First-principles data

r2SCAN+U shifted to the HSE06 gap gives Sr2FeAsO6 in Fm-3m a lowest photon energy with direct absorption coefficient α_dir ≥ 10 μm⁻¹ of 3.90 eV, a coefficient of direct absorption for 589 nm light of 0.00 per μm and a theoretical maximum power conversion efficiency of a 0.5 μm thick solar cell from direct absorption of 1.4 %. r2SCAN gives RhInGa in Pnma a bulk modulus B_0 of 134 GPa. r2SCAN gives Ga2Al3O8 in C2/m a DOS-weighted average phonon frequency ω_av of 432 cm⁻¹, a Debye characteristic temperature from the first moment of the phonon spectrum of 828 K, a widest gap in the phonon density of states of 11 cm⁻¹, an E_ZPE of 80.3 meV per atom and a specific heat at constant volume at 298 K of 0.647 J/g·K. HSE06 predicts that Cs4RbAg3F12 in I4/mmm has a calculated energy gap for one spin direction of 2.22 eV. HSE06 on a learned potential's paths gives V_Cu migration in enargite-type copper thiophosphate (ion charge: 1, path: the easiest) an activation energy for migration of 0.73 eV. r2SCAN gives MgAuF6 in C2/c an E_hull of 72 meV per atom, a cohesive energy of the solid of 3.35 eV per atom, a D_calc of 5.59 g/cm³ and a formation energy E_f calculated with spin–orbit coupling (SOC) of -2.075 eV per atom. r2SCAN predicts that tungsten on the hafnium site (W_Hf) (site 3 of 3) in Hf3NbMo2N6 in R3 (1 in 12) has an average DOS within approximately ±0.4 eV of the Fermi level of 0.248 states/eV per atom. r2SCAN gives CaMgGa in P-62m a Drude plasma frequency in the a direction of 3.3 eV and a plasma energy along the c axis of 5.4 eV. PBEsol predicts that RbYS2 in P63/mmc has a wavenumber of the lowest-lying optical phonon at the Brillouin zone centre (negative if imaginary) of 47.23 cm⁻¹, a lattice thermal conductivity at 300 K, averaged over x, y and z of 4.052 W/(m·K), an in-plane (⊥ c) lattice thermal conductivity at 300 K of 4.817 W/(m·K), a κ_ph ∥ c at 300 K of 2.522 W/(m·K) and an orientation-averaged phonon thermal conductivity at 300 K for isotopically pure material of 4.093 W/(m·K). HSE06 gives strontium on the silver site (Sr_Ag) in Ag5(PO4)Se in P4/nmm (site 2c at 0.25 0.25 0.03) (remark: further charges may be stable) an E(+/0) - E_VBM of 1.33 eV and an E_CBM - E(+/0) of 0.02 eV. r2SCAN gives the (111) surface of Mg6Ni16As7 in Fm-3m (no spin) a surface energy σ of 1.20 J/m^2. r2SCAN gives FeAl4 in C2/c a calculated VBM–CBM gap of 0.00 eV. r2SCAN+U+rVV10 and HSE06 gives K2Co(CO3)2·4H2O in P21/c a high-frequency dielectric constant of 2.34, an ε_0 − ε_∞ of 3.27, a refractive index of 1.53, a double refraction of 0.069, a below-bandgap Fresnel reflectance of 0.044 and an electronic part of the polarisability (α_el) of 16.8 Å³ per formula unit. r2SCAN gives the HfZr2N2 (20-1) surface in C2/m a work function Φ of 2.99 eV. r2SCAN + spin-orbit coupling gives HfTiCoNi in F-43m a local orbital moment on Hf for spin quantisation along the a axis of -0.003 μ_B, a local orbital moment on Ti for spin quantisation along the a axis of -0.028 μ_B, a local orbital moment on Co for spin quantisation along the a axis of 0.058 μ_B and a local orbital moment on Ni for spin quantisation along the a axis of 0.029 μ_B. r2SCAN gives the CaTi5O11 (100) surface in Pnma (terminated by 2 O, with 2 Ti and 3 O beneath) a surface energy σ of 1.25 J/m^2. r2SCAN+rVV10 gives Cu3TaTe3S in R3m a bulk modulus B_0 of 41 GPa. HSE06 predicts that Cr on Nb's site in B-Nb2O5 in C2/c (remark: further charges may be stable) has a 0–0 transition energy for electron capture starting from charge state -1 of 2.12 eV, a lattice reorganization energy λ (e⁻ capture, initial q = -1) of 1.35 eV, an average phonon energy for electron capture in charge state -1 of 78 meV, a lower bound to the Huang-Rhys S factor for electron capture at a centre in charge state -1 of 17.3 and a classical barrier height E_b for radiationless electron capture at defect charge -1 of 0.11 eV. r2SCAN predicts that ScTiPd2 in Fm-3m has a position of the reflectivity dip of 480 nm and a dip reflectance of 25 %. r2SCAN gives ErCd2 in P6/mmm a bulk modulus B_0 of 64 GPa. r2SCAN gives SnCO2Cl in C2/m an average nearest-neighbor distance at the 4-coordinate Sn site of 2.536 Å. r2SCAN+rVV10 shifted to the HSE06 gap predicts that Na2NpBr6 in P42/mnm has an ordinary refractive index at 589 nm of 1.83 and a refractive index at 589 nm for light polarized along c of 1.86. MN15 gives Cd5ZnS2Te4 in Cm (+3% biaxial strain in the (001) plane) a calculated VBM–CBM gap of 2.06 eV. r2SCAN gives LaHfRh2 in P4/mmm a volume-normalized absorption cross section of a small nanosphere in water (400–700 nm) of 18 μm²/μm³ and a volume-normalized absorption cross section of a small nanosphere in water (700–1350 nm) of 5.1 μm²/μm³.